Na2Cu2TeO6 [C2/m] was studied in PBEsol, where its cell volume (Z = 2) equals 272.9 Å³.

Within r2SCAN+rVV10, Ni<sub>5</sub>Zr<sub>3</sub>Te<sub>6</sub> [Cm] is found to have a cell volume of 637.8 Å³ and a number of formula units Z of 2.

GaAlN2 [I-42d] was studied in r²SCAN, where its cell volume equals 174.5 Å³, its number of formula units Z equals 4 and its volume per atom equals 10.91 Å³.

Within r2SCAN+U, Sc<sub>4</sub>V<sub>2</sub>O<sub>11</sub> [P-1] is found to have a cell volume of 215.1 Å³, a number of formula units Z of 1 and a volume per atom of 12.65 Å³.

Re [Fm-3m] was studied in LDA, where its cell volume equals 58.00 Å³, its number of atoms in the cell equals 4 and its volume per atom equals 14.50 Å³.

YScGe [I4/mmm] was studied in PBE, where its cell volume (12 atoms) equals 280.5 Å³.

PtSe2 [P63/mmc] was studied in LDA, where its cell volume (6 atoms) equals 118.8 Å³.

Nd<sub>3</sub>Ni<sub>2</sub>In<sub>2</sub>Sn<sub>5</sub> [Cmmm] was studied in r²SCAN, where its cell volume (24 atoms) equals 573.4 Å³.

Within r²SCAN, RbTlTaSBr5 [Imm2] is found to have a cell volume (Z = 2) of 572.3 Å³ and a volume per atom of 31.79 Å³.

Within r2SCAN+rVV10, ThSiSe [I4/mmm] is found to have a cell volume (12 atoms) of 281.3 Å³ and a volume per atom of 23.44 Å³.

filled skutterudite EuRu<sub>4</sub>Sb<sub>12</sub> was studied in LDA, where its cell volume equals 780.3 Å³, its number of atoms in the cell equals 34 and its volume per atom equals 22.95 Å³.

Within HSE06+D3, chalcopyrite-type zinc germanium diphosphide is found to have a cell volume of 310.1 Å³ and a number of formula units Z of 4.